We ran HSE on tungsten on the indium site (WIn) in melt-quenched amorphous InGaZnO$_4$ (mean across sites) (remark: this method failed its lab check; a learned potential made the glass; often metastable) and found that its transition level above valence band (+2/+1) is 2.89 eV, its transition level below conduction band (+2/+1) is -0.22 eV, its transition level above valence band (+3/+1) is 2.70 eV and its transition level below conduction band (+3/+1) is -0.03 eV. We ran HSE on silicon on the oxygen site (SiO) in melt-quenched amorphous Al$_2$HfO$_5$ (mean across sites) (remark: this method failed its lab check; a learned potential made the glass) and found that its transition level above valence band (+2/+1) is 4.21 eV, its transition level below conduction band (+2/+1) is 1.52 eV, its transition level above valence band (+1/0) is 3.71 eV, its transition level below conduction band (+1/0) is 2.02 eV, its transition level above valence band (0/-1) is 4.58 eV and its transition level below conduction band (0/-1) is 1.15 eV. When nitrogen on the oxygen site (NO) in Ba$_3$Y$_2$O$_6$ [I4/mmm] (4e (0, 0, 0.3)) is calculated with HSE, the transition level above valence band (0/-1) is 1.84 eV and the transition level below conduction band (0/-1) is 2.15 eV. When interstitial As in MgCuAs [P4/nmm] is calculated with HSE (remark: further charges may be stable), the transition level above valence band (0/-1) is 0.00 eV and the transition level below conduction band (0/-1) is 0.23 eV. We ran r²SCAN on the fluorine-calcium pair (FO–CaHf) in monoclinic HfO$_2$ (remark: the host may rearrange around Ca_Hf–F_O(+1)) and found that its transition level above valence band (+1/-1) is 0.13 eV. We ran HSE on nickel on the copper site (NiCu) in BaCuSeF [P4/nmm] and found that its transition level above valence band (+1/0) is 0.41 eV, its transition level below conduction band (+1/0) is 2.13 eV, its transition level above valence band (0/-1) is 1.98 eV and its transition level below conduction band (0/-1) is 0.57 eV. When antimony on the tin site (SbSn) in Sn(SO$_3$)$_2$ [P2$_1$/c] is calculated with r2SCAN with HSE06 band edges, the transition level above valence band (+1/-1) is 2.38 eV and the transition level below conduction band (+1/-1) is 1.99 eV. We ran HSE on magnesium on the yttrium site (MgY) in cubic KY$_3$F$_{10}$ and found that its transition level above valence band (0/-1) is 1.79 eV and its transition level below conduction band (0/-1) is 7.38 eV. When a scandium antisite on the calcium site (ScCa) in CaSc$_2$O$_4$ [Cmcm] is calculated with DD-RSH-CAM, the transition level above valence band (+1/0) is 5.88 eV and the transition level below conduction band (+1/0) is 0.03 eV. When a native yttrium interstitial (Y$_\text{i}$) in Y$_6$TeO$_{12}$ [R-3] is calculated with DD-RSH-CAM, the transition level above valence band (+3/+1) is 3.52 eV and the transition level below conduction band (+3/+1) is 2.75 eV. We ran DD-RSH-CAM on La on Ba's site in Ba3SrSb2O9 [P-1] (site 2i at 0.01 1.0 0.25) and found that its transition level above valence band (+1/-1) is 5.37 eV and its transition level below conduction band (+1/-1) is 1.47 eV. When a selenium antisite on the cadmium site (SeCd) in ordered Mg$_{0.4}$Cd$_{0.6}$Se [I-4m2] (Wyckoff position 2a (0, 0, 0)) is calculated with HSE (remark: further charges may be stable), the transition level above valence band (+2/+1) is 0.28 eV, the transition level below conduction band (+2/+1) is 1.97 eV, the transition level above valence band (+1/0) is 0.61 eV, the transition level below conduction band (+1/0) is 1.64 eV, the transition level above valence band (0/-2) is 1.93 eV and the transition level below conduction band (0/-2) is 0.32 eV. When B on Mg's site next to a vacancy of Mg in MgO [Fm-3m] is calculated with PBE0, the transition level above valence band (+2/+1) is 0.41 eV, the transition level above valence band (+1/0) is 0.71 eV and the transition level above valence band (0/-1) is 1.02 eV. We ran PBE0 on sulfur on the oxygen site (SO) in cubic In$_2$O$_3$ (remark: the host may rearrange around S_O(+6); S_O(+6) may not be converged; the host may rearrange around S_O(+4); S_O(+4) may not be converged) and found that its transition level above valence band (+6/+4) is 1.07 eV. When the hydrogen-rhenium pair (H$_\text{i}$–Re$_\text{W}$) in tungstenite (WS$_2$) [P6$_3$/mmc] is calculated with r²SCAN, the transition level above valence band (+2/0) is 0.08 eV. We ran HSE on gadolinium on the strontium site (GdSr) in BaSr$_2$O$_3$ [P-3m1] (remark: further charges may be stable; 4f levels left out) and found that its transition level above valence band (+1/0) is 4.14 eV and its transition level below conduction band (+1/0) is 0.01 eV. We ran HSE on lithium on the cadmium site (LiCd) in Mg$_5$CdS$_6$ [C2/m] and found that its transition level above valence band (+1/-1) is 0.22 eV and its transition level below conduction band (+1/-1) is 2.85 eV. We ran HSE on a silver antisite on the cadmium site (AgCd) in Ag$_2$CdSiTe$_4$ [I-42m] and found that its transition level above valence band (0/-1) is 0.04 eV and its transition level below conduction band (0/-1) is 1.07 eV. We ran r2SCAN+rVV10 with HSE06 band edges on lithium on the magnesium site (LiMg) in ordered Mg$_{0.5}$Hg$_{0.5}$SnAs$_2$ [I-4] and found that its transition level above valence band (0/-1) is 0.01 eV and its transition level below conduction band (0/-1) is 0.44 eV. When an oxygen antisite on the fluorine site (O$_\text{F}$) in VOF$_3$ [P2$_1$/c] (4e (0.15, 0.64, 0.05)) is calculated with r2SCAN+rVV10 with HSE06 band edges, the transition level above valence band (+2/+1) is 1.41 eV, the transition level below conduction band (+2/+1) is 3.99 eV, the transition level above valence band (+1/0) is 2.17 eV, the transition level below conduction band (+1/0) is 3.23 eV, the transition level above valence band (0/-1) is 3.15 eV and the transition level below conduction band (0/-1) is 2.25 eV. We ran r2SCAN+rVV10 with HSE06 band edges on aluminum on the tin site (AlSn) in Mg$_4$SnSe$_6$ [Cc] and found that its transition level above valence band (0/-1) is 1.00 eV and its transition level below conduction band (0/-1) is 1.68 eV. We ran PBE0 on the hydrogen-fluorine pair (H$_\text{i}$–F$_\text{O}$) in wurtzite BeO [P6$_3$mc] (remark: some electrons of F_O–H_i(-4) may be the host's own; F_O–H_i(-4) may not be converged) and found that its transition level above valence band (-2/-4) is 9.45 eV. When magnesium on the sodium site (MgNa) in CsNaTe [P4/nmm] is calculated with HSE (remark: further charges may be stable), the transition level above valence band (+1/0) is 2.84 eV and the transition level below conduction band (+1/0) is 0.06 eV. When a nitrogen vacancy (VN) in BaSi$_7$N$_{10}$ [Pc] (Wyckoff position 2a (0.22, 0.16, 0.34)) is calculated with HSE (remark: further charges may be stable), the transition level above valence band (-1/-3) is 4.85 eV and the transition level below conduction band (-1/-3) is 0.42 eV.